At the r2SCAN+rVV10 level, ordered Ba1.5Sr0.5Zn in P4mm shows a C11 of 35.5 GPa, a C12 of 8.9 GPa, a C13 of 8.1 GPa, a C33 of 26.0 GPa, a C44 of 8.3 GPa and a C66 of 13.5 GPa.
At the r2SCAN+rVV10 level, Ag2InGaTe2Se2 in C2 shows a C44 of 19.1 GPa, a C55 of 9.8 GPa, a C66 of 18.0 GPa, a C15 of 1.5 GPa, a C25 of 1.3 GPa and a C35 of 1.3 GPa.